Calculated properties

Q: What does r2SCAN+rVV10 give for Ba3GaSb3 in Pnma?
A: The volume per atom is 38.3 Å^3/atom.

Q: What does r2SCAN+U give for UGd3O4Cl4 in Pmm2?
A: The electron occupation of the 5d subshell per gadolinium atom is 1.2, the gadolinium 5d band centre (filled states only, valence band top at zero) is -5.77 eV, the electron occupation of the 4f subshell per gadolinium atom is 7.1, the gadolinium 4f band centre (filled states only, valence band top at zero) is -5.99 eV, the electron occupation of the 6d subshell per uranium atom is 1.2 and the uranium 6d band centre (filled states only, valence band top at zero) is -5.89 eV.

Q: What does r²SCAN give for Zn2MnSc3 in P4/mmm?
A: The electronic DOS at the Fermi energy is 0.98 per eV per atom.

Task: estimate the Boltzmann equation in r2SCAN result for Sc2Zn4AgNaO8 in R-3m (temperature: 300).
Answer: κ_l,avg (300 K, phonon BTE, r2SCAN) 12.90 W/(m K), r2SCAN phonon thermal conductivity κ_ph in the direction of poorest heat conduction at 300 K 5.42 W/(m K), κ_L,max/κ_L,min (r2SCAN, 300 K) 3.1, mode-averaged phonon linewidth normalized by frequency at 300 K with the r2SCAN meta-GGA 1.8 % and proportion of κ_L due to wave-like phonon tunnelling at 300 K (Boltzmann equation, r2SCAN) 2.32 %

Q: What does HSE give for SnBaNa2O4 in I-42m?
A: The calculated minimum direct band gap is 4.20 eV, the bandgap calculated with spin–orbit coupling (SOC) is 4.19 eV and the calculated minimum direct band gap with spin-orbit coupling is 4.19 eV.

Task: estimate the r2SCAN+rVV10 result for CaYTe2 in R-3m.
Answer: reflection dip wavelength λ_dip 690 nm and reflectance R(λ_dip) 9 %

Q: What does r²SCAN give for Nb3MnSe6 in P6322?
A: The net magnetic moment μ is 0.43 Bohr magnetons per atom.

Q: What does r²SCAN give for Ni16Mg6As7 in Fm-3m (remark: metallic, and in good metals electrons carry most of the heat)?
A: The Pugh ratio (K/G) is 2.48, the longitudinal elastic wave velocity (v_l) is 5.69 km s⁻¹, the transverse acoustic velocity is 2.91 km s⁻¹, the average elastic wave velocity v_m is 3.26 km s⁻¹, the Debye characteristic temperature is 415 K and the minimum lattice contribution to the thermal conductivity is 1.2 W/(m K).

Task: estimate the r²SCAN result for the (11-20) surface of Ti2Sn in P63/mmc.
Answer: work function φ 4.29 eV

Task: estimate the the study of doping limits (r2SCAN, against HSE06's band edges) result for In10Si2O19 in Cmc21.
Answer: p-type pinning level E_pin − E_VBM 3.04 eV

Q: What does r2SCAN+rVV10 give for CrBaSe2 in P4/nmm?
A: The net magnetic moment μ is 0.00 Bohr magnetons per atom.

Q: What does r²SCAN give for the GaNi(201) surface in P213 (spin-restricted)?
A: The work function φ is 4.69 eV.